DFT results

Q: What does DD-RSH-CAM give for Nb vacancy in ZnZrNb2O8 (P2) (site 1d at 0.5 0.89 0.5)?
A: The (3+/2+) CTL above the VBM is 1.28 eV, the (3+/2+) CTL below the CBM is 4.54 eV, the acceptor ionization energy (0/1-) is 2.40 eV, the (0/1-) CTL below the CBM is 3.42 eV, the (1-/5-) CTL above the VBM is 3.02 eV and the (1-/5-) CTL below the CBM is 2.80 eV.

Q: What does r²SCAN give for the 119Sn Mössbauer spectrum of Sr2IrPd3Sn4 (P-4m2)?
A: The mean isomer shift δ with respect to CaSnO$_3$ or SnO$_2$ is 1.79 mm/s.

Task: estimate the r²SCAN result for AuCuY (Cmcm).
Answer: imaginary part of the interband dielectric function at 3 eV 11 and imaginary part of the interband dielectric function at 5 eV 7.1

Q: What does r²SCAN give for BiCo$_2$Sc$_8$ (C2/m)?
A: The Bi quadrupolar coupling magnitude is 247 MHz and the max. NQR freq. (Bi) is 41.0 MHz.

Q: What does r²SCAN give for KP$_2$S$_6$Y (P$\bar{1}$)?
A: The effective mass of electrons is 1.40 m₀.

Q: What does r²SCAN give for Ga$_3$Ru$_4$Ta (I4/mmm)?
A: The mean Bader effective charge Q$_B$ of Ta is 1.46 e, the mean Bader effective charge Q$_B$ of Ru is -0.72 e and the mean Bader effective charge Q$_B$ of Ga is 0.47 e.

Task: estimate the r2SCAN with HSE06 band edges result for Mo on As's site in AgCu2AsS4 (I-42m) (in the growth that favours it most).
Answer: formation energy in the +1 charge state with the Fermi level at the valence band maximum 0.33 eV, formation energy in the 0 charge state with the Fermi level at the valence band maximum 1.05 eV and formation energy in the -1 charge state with the Fermi level at the valence band maximum 2.16 eV

Task: estimate the r2SCAN+rVV10 result for LiMg3IrPtGa2 (P-3m1).
Answer: shear modulus 36 GPa and E 96 GPa

Task: estimate the r2SCAN+rVV10 with HSE06 band edges result for cubic Lu$_2$O$_3$(100) covered by monoclinic LuNbO$_4$(010).
Answer: valence band offset E$_v$(LuNbO$_4$) − E$_v$(Lu$_2$O$_3$) -0.672 eV and conduction band offset E$_c$(LuNbO$_4$) − E$_c$(Lu$_2$O$_3$) -1.19 eV

Task: estimate the GW (G₀W₀@r2SCAN) result for S$_3$ScSi (C2/m).
Answer: theoretical bandgap 2.57 eV

Task: estimate the r²SCAN result for CuHfNi$_2$ (Pmmn).
Answer: lightness (L*) 78, color coordinate a* 1, b* coordinate in CIELAB colour space 2 and colour coordinate C* (CIELAB) 2

Task: estimate the HSE06 result for OSb$_2$Sr$_4$ (I4mm).
Answer: theoretical lowest direct bandgap 1.71 eV

Q: What does MACE-MPA-0 (machine-learned potential) give for C$_3$Ta$_2$Ti$_2$W$_2$ (C2/m)?
A: The bulk modulus K is 257 GPa.

Q: What does r2SCAN+U+rVV10 give for Ag$_2$Br$_6$MnRb (P1)?
A: The mean Bader effective charge Q$_B$ of Rb is 0.86 e, the mean Bader effective charge Q$_B$ of Ag is 0.60 e, the mean Bader effective charge Q$_B$ of Mn is 1.34 e and the mean Bader effective charge Q$_B$ of Br is -0.57 e.

Q: What does r2SCAN+rVV10 shifted to the HSE06 gap give for GdPuBr6 (C2)?
A: The n(0) is 1.79, the optical dielectric constant is 3.19, the real part of the complex refractive index at 589 nm is 1.82, the Δn(λ → ∞) is 0.044, the 589 nm birefringence is 0.049 and the Abbe number is 38.

Q: What does r²SCAN give for AsLa$_2$O$_2$ (I4/mmm)?
A: The plasma frequency ω$_p$ is 3.64 eV, the root-mean-square Fermi velocity is 7.18 ×10⁵ m/s, the ρ·λ is 26.6 ×10⁻¹⁶ Ω m², the ω$_p$,min is 0.18 eV, the max. plasma freq. is 4.46 eV and the product of bulk resistivity and mean free path (ρ$_{0λ}$) along the optimal axis is 17.7 ×10⁻¹⁶ Ω m².

Task: estimate the r²SCAN result for IrNi$_4$Ti$_5$ (P4/mmm).
Answer: calculated density 8.04 g/cm³

Q: What does r²SCAN give for Ba2Sr3Ca3 (Pmmm)?
A: The main component V$_{zz}$ of the EFG tensor at Ba is -1.04 ×10²¹ V/m², the (V$_{xx}$ − V$_{yy}$)/V$_{zz}$ at the Ba site is 0.79, the Ba quadrupolar coupling magnitude is 5.91 MHz and the max. NQR freq. (Ba) is 3.24 MHz.

Task: estimate the r²SCAN result for Pt12Si5 (I4/m).
Answer: mean Bader atomic volume of platinum 17.5 Å3 and mean Bader atomic volume of silicon 8.1 Å3

Task: estimate the r²SCAN result for an atomically thin sheet of Fe$_2$Ga$_2$S$_5$ (P6$_3$/mmc) (2-layer stack) (remark: not the ground state).
Answer: E$_{vac}$ − E$_F$ 4.19 eV

Q: What does revTPSS give for CeOPPt (P4/nmm) (at 4 gigapascals)?
A: The density of states within about 0.2 eV of the Fermi energy is 1.221 states/eV per atom.

Q: What does r²SCAN give for FeAsP (Pmn21)?
A: The first-order pressure coefficient of the electronic gap is 5.2 meV/GPa, the theoretical band gap volume deformation potential is -0.86 eV, the theoretical hydrostatic deformation potential of the lowest direct gap (dE/d ln V) is -1.38 eV and the bulk modulus B is 165 GPa.

Q: What does r2SCAN+rVV10 give for Nb3SI7 (P21/c)?
A: The main component V$_{zz}$ of the EFG tensor at S is -4.82 ×10²¹ V/m², the (V$_{xx}$ − V$_{yy}$)/V$_{zz}$ at the S site is 0.10, the S quadrupolar coupling magnitude is 8.08 MHz and the max. NQR freq. (S) is 4.05 MHz.

Task: estimate the SevenNet-l3i5 (machine-learned potential) result for Sr4In6O12S (I-43m).
Answer: polycrystalline P-wave velocity 4.283 km/s, polycrystalline transverse sound velocity 1.821 km/s and θ$_D$ from the mean sound velocity 214.9 K